Simulation summary

| Formula | Symmetry | Functional | Result |
|---|---|---|---|
| GeSi₂ | P3m1, trigonal | SevenNet-l3i5 (machine-learned potential) | unit cell volume (Z = 2) 128.5 Å³ |
| V-phase Sc₂AlSi₂ | - | r2SCAN+rVV10 | unit cell volume 172.3 Å³; number of formula units Z 2; volume per atom 17.23 Å³ |
| LaY₂Co | Pnma, orthorhombic | r²SCAN | unit cell volume (Z = 4) 435.7 Å³; volume per atom 27.23 Å³ |
| MgTi₃C₂N₂ | R3̄m, rhombohedral | r²SCAN | unit cell volume (hexagonal axes) 239.3 Å³; number of atoms in the cell 24; volume per atom 9.970 Å³ |
| La₁₂ScCo₇ | R3̄, rhombohedral | r²SCAN | unit cell volume (hexagonal axes) 1678 Å³; number of formula units Z 3 |
| Fe₇B₃ | P6₃mc, hexagonal | r²SCAN | unit cell volume 191.4 Å³; number of formula units Z 2 |
| beta-NaBH₄ | P4₂/nmc, tetragonal | GGA-PBE | unit cell volume 112.0 Å³; number of atoms in the cell 12 |
| SrCu2Ga3 | P6/mmm | r²SCAN | unit cell volume (6 atoms) 105.2 Å³; volume per atom 17.53 Å³ |
| Ga2S3 | Cmc21 | HSEsol | unit cell volume 429.8 Å³; number of atoms in the cell 20; volume per atom 21.49 Å³ |
| ScCuZn | Amm2, orthorhombic | r²SCAN | unit cell volume (Z = 8) 373.2 Å³ |
| Rb₂CdF₄ | I4/mmm, tetragonal | r²SCAN | unit cell volume (14 atoms) 270.6 Å³ |
| Au6InSn | P4/mmm | PET-MAD-S 1.6 (machine-learned potential) | unit cell volume 151.2 Å³; number of formula units Z 1 |
| Fr₄KF₅ | I4/m, tetragonal | r²SCAN | unit cell volume (Z = 2) 544.0 Å³ |
| Ta6NiPt3 | Amm2 | PET-OMat-S (machine-learned potential) | unit cell volume (Z = 2) 336.3 Å³ |
| BaZrO₃ | I4/mcm, tetragonal | HSEsol | unit cell volume (20 atoms) 288.0 Å³; volume per atom 14.40 Å³ |
| TlCaIBr₂ | Pnma, orthorhombic | r2SCAN+rVV10 | unit cell volume (Z = 4) 696.6 Å³ |
| Co₆NiRhH₂ | Fm3̄m, cubic | r²SCAN | unit cell volume 372.4 Å³; number of atoms in the cell 40 |
| Y₂Au₂MgSn | P3m1, trigonal | GGA-PBE | unit cell volume 143.7 Å³; number of formula units Z 1 |
| GaB₃PAs₃ | Cm, monoclinic | SCAN+rVV10 | unit cell volume (16 atoms) 240.1 Å³ |
| KCo₂In₉ | P6/mmm, hexagonal | r2SCAN+rVV10 | unit cell volume 277.2 Å³; number of formula units Z 1; volume per atom 23.10 Å³ |
| ScCu₂PS₂ | I4/mmm, tetragonal | GGA-PBE | unit cell volume 224.9 Å³; number of atoms in the cell 12 |
| LaNbO₄ | I4₁/amd, tetragonal | GGA-PBEsol | unit cell volume (24 atoms) 388.8 Å³ |
| CeHf₃O₈ | P1̄, triclinic | HSE | unit cell volume (24 atoms) 293.3 Å³ |
| Ag₃Pb | Pm3̄m, cubic | GGA-PBE | unit cell volume 82.86 Å³; number of formula units Z 1; volume per atom 20.71 Å³ |
| PrCu2Ga | Fm-3m | r²SCAN | unit cell volume 286.4 Å³; number of atoms in the cell 16; volume per atom 17.90 Å³ |
| zinc-blende CdSe | - | Stillinger-Weber (force field) | unit cell volume (8 atoms) 221.4 Å³ |
| HfTi4N5 | I4/m | PET-OMat-S (machine-learned potential) | unit cell volume 201.9 Å³; number of atoms in the cell 20; volume per atom 10.10 Å³ |
| Ca₃GeO | R3̄m, rhombohedral | HSE | unit cell volume (hexagonal axes) 958.0 Å³; number of formula units Z 9 |
| La₃Y₃Nb₂O₁₄ | C2, monoclinic | r²SCAN | unit cell volume 614.5 Å³; number of atoms in the cell 44 |
| Ru₃Pt | Pm3̄m, cubic | GGA-PBEsol | unit cell volume (4 atoms) 54.83 Å³; volume per atom 13.71 Å³ |
| Sc₂LiCu₂ | I4/mmm, tetragonal | r²SCAN | unit cell volume (10 atoms) 175.2 Å³ |
| CsLiZrF₆ | P312, trigonal | SCAN+rVV10 | unit cell volume (Z = 1) 162.0 Å³ |